{"compound": "Hf2WPd", "space_group": "P4/mmm, #123", "method": "DFT-r2SCAN", "hull distance [meV per atom]": 74, "cohesive energy E_c [eV per atom]": 6.55, "N(E_F) [per eV per atom]": 0.62, "unrenormalized Sommerfeld coefficient γ_0 [mJ/(mol K²)]": 5.84, "calculated density [g/cc]": 14.81, "spin-orbit-corrected formation energy per atom [eV per atom]": -0.344}
{"compound": "HfTiTaFe", "space_group": "Fmmm", "method": "PBEsol+DMFT", "γ [mJ/(mol K²)]": 19.488}
{"compound": "LaMo2Si2C", "space_group": "P4/mmm", "method": "PBEsol+DMFT", "γ [mJ/(mol K²)]": 8.046}
{"compound": "La2Ag4ZnAl3", "space_group": "P-4m2", "method": "DFT-r2SCAN", "hull distance [meV per atom]": 51, "cohesive energy E_c [eV per atom]": 3.50, "N(E_F) [per eV per atom]": 0.71, "unrenormalized Sommerfeld coefficient γ_0 [mJ/(mol K²)]": 16.8, "calculated density [g/cc]": 6.67}
{"compound": "RuAuAl2", "space_group": "Cmmm, #65", "method": "DFT-r2SCAN", "hull distance [meV per atom]": 94, "cohesive energy E_c [eV per atom]": 4.76, "N(E_F) [per eV per atom]": 0.32, "unrenormalized Sommerfeld coefficient γ_0 [mJ/(mol K²)]": 3.00, "calculated density [g/cc]": 10.15, "spin-orbit-corrected formation energy per atom [eV per atom]": -0.553}
{"compound": "Nb2Ru3Ga", "space_group": "Cmmm, #65", "method": "DFT-r2SCAN", "hull distance [meV per atom]": 99, "cohesive energy E_c [eV per atom]": 6.16, "N(E_F) [per eV per atom]": 0.63, "unrenormalized Sommerfeld coefficient γ_0 [mJ/(mol K²)]": 8.88, "calculated density [g/cc]": 10.31}
{"compound": "Co2AgCu", "space_group": "P4mm, #99", "method": "PBEsol+DMFT", "γ [mJ/(mol K²)]": 73.44}
{"compound": "(10-10)-oriented Rh5Co surface", "space_group": "P-3m1, #164", "system": "t_film = 4.6 Å", "method": "PBEsol+DMFT", "γ [mJ/(mol K²)]": 73.20}